Calculated properties

When a neutral vacant B site in perovskite-type ScRh3B (B-rich limit) is calculated with r2SCAN meta-GGA, the energy of formation is 1.00 eV.
We ran r2SCAN meta-GGA on V2Se9 (C2/c, monoclinic) and found that its Néel transition temperature is 36 K, its mean-field transition temperature TMF is 523 K, its Curie–Weiss θ is -490 K and its spin-wave velocity along the fastest direction is 64 km s⁻¹.
When V4WRh (C2/m, monoclinic) is calculated with r2SCAN meta-GGA, the real part of the dielectric function at 633 nm is -3.6 and the imaginary permittivity ε″ at 633 nm is 33.
When Sc2AgZn (Cmcm, orthorhombic) is calculated with r2SCAN meta-GGA, the mean atomic volume is 19.2 Å³/atom.
We ran r2SCAN+rVV10 on fibrous red P (temperature: 600 K) and found that its median group speed of heat-carrying modes in the direction of best heat conduction is 3.1 km s⁻¹ and its median lifetime of the phonons responsible for heat conduction along the easiest heat-flow direction is 4.6 ps.
We ran DFT (PBEsol) on Hf6CrSnPb (P-6, hexagonal) and found that its D(E) averaged from about 0.4 eV below to about 0.4 eV above EF is 0.851 states/eV per atom and its mixing energy relative to Hf6CrSn2 and Hf6CrPb2 in the P-62m structure is -0.035 meV atom⁻¹.
We ran r2SCAN+rVV10 shifted to the HSE06 gap on Rb2ScGaBr6 (R-3, rhombohedral) and found that its direct absorption onset at α = 1 μm⁻¹ is 3.36 eV, its computed optical absorption onset relative to Eg is 0.01 eV, its direct absorption onset at α = 10 μm⁻¹ is 3.56 eV, its 589 nm absorption coefficient due to k-conserving transitions is 0.00 per μm and its η_max of an ideal 0.5 μm thick solar cell (direct transitions only) is 1.9 %.
We ran r2SCAN+rVV10 with HSE06 band edges on the RhTe2/1L-phosphorene junction (remark: this method failed a lab check: a barrier's change between two contacts, against spectra) and found that its Ec − EF at the interface is 1.09 eV and its EF − Ev at the interface is 0.431 eV.